FeCo4 in I4/m | MEAM (force field) | unit-cell volume (Z = 2): 112.7 Å³
orthorhombic CoBiTe in Pmn2₁ | hybrid DFT (HSE06) | volume of the unit cell: 131.9 Å³ | number of formula units Z: 2 | volume per atom: 21.98 Å³
monoclinic Li₄SiO₄ in C2 | DFT (r2SCAN) | unit cell volume: 163.6 Å³ | number of atoms in the cell: 18
t-HfO₂ | TM | unit cell volume (Z = 2): 65.80 Å³
cubic Cs₂RbCrF₆ in Fm3̄m | MS-B86bl | volume of the unit cell: 844.8 Å³ | number of atoms in the cell: 40
orthorhombic MoIrCoNi in Pmmm | SevenNet-l3i5 (machine-learned potential) | conventional cell volume: 51.36 Å³ | number of formula units Z: 1 | volume per atom: 12.84 Å³
orthorhombic MnVN₂ in Cmcm | DFT (r2SCAN) | cell volume V (Z = 4): 142.4 Å³ | volume per atom: 8.900 Å³
tetragonal Au₃Cu in I4/mmm | DFT (PBEsol) | conventional cell volume (8 atoms): 125.8 Å³
orthorhombic Li₂SrTiO₄ in Ama2 | DFT (r2SCAN) | unit-cell volume: 385.6 Å³ | number of formula units Z: 4
orthorhombic MgIn₂O₄ in Cmce | DFT (PBEsol) | unit cell volume (Z = 4): 343.4 Å³ | volume per atom: 12.27 Å³
ScRh4In3 in R-3m | DFT (r2SCAN) | cell volume V (hexagonal axes, Z = 3): 393.5 Å³
rhombohedral Y₄ScAl₂ in R3̄m | DFT (r2SCAN) | unit cell volume (hexagonal axes): 563.0 Å³ | number of atoms in the cell: 21
orthorhombic PdO₂F in C222₁ | HSE03+SOC | volume of the conventional unit cell (16 atoms): 191.7 Å³
tetragonal U₂PN₂ in I4/mmm | BEEF-vdW | conventional cell volume: 166.1 Å³ | number of formula units Z: 2
tetragonal UMo₄Al₈ in I4/mmm | MACE-MPA-0 (machine-learned potential) | unit cell volume: 442.5 Å³ | number of atoms in the cell: 26
MnCo15 in Pm-3m | DFT (r2SCAN) | volume of the unit cell (16 atoms): 177.6 Å³
monoclinic La₃Ni₄Al₂ in C2/m | DFT (r2SCAN) | unit cell volume: 357.7 Å³ | number of atoms in the cell: 18 | volume per atom: 19.87 Å³
monoclinic RhPdSn₆ in C2/m | DFT (r2SCAN) | unit cell volume: 383.4 Å³ | number of formula units Z: 2 | volume per atom: 23.96 Å³
orthorhombic CsCuZrS₃ in Cmcm | DFT (r2SCAN) | cell volume V: 579.1 Å³ | number of atoms in the cell: 24
MnAu2 in I4/mmm | hybrid DFT (HSE06) | unit cell volume: 102.7 Å³ | number of atoms in the cell: 6
CuSbTe in Pmn21 | hybrid DFT (HSE06) | volume of the unit cell: 145.7 Å³ | number of atoms in the cell: 6
ErSiO in R-3m | hybrid DFT (HSE06) | unit cell volume (hexagonal axes, Z = 6): 299.9 Å³
hexagonal Gd₂O₂S | DFT (r2SCAN) | cell volume V: 85.80 Å³ | number of atoms in the cell: 5
orthorhombic Y₃Co₂Si₃ in Cmcm | DFT (r2SCAN) | volume of the conventional unit cell (Z = 4): 584.3 Å³